DFT results

Crystal & Symmetry & Functional & Bulk elastic modulus [GPa] \\
\hline
TaRe$_3$ & P2/m & PET-MAD-S 1.6 (machine-learned potential) & 231 \\